Computed values

Formula; Symmetry; Functional; Sommerfeld coefficient [mJ/(mol K²)]
CoAuCuBi3; P-3m1, no. 164; PBEsol+DMFT; 10.764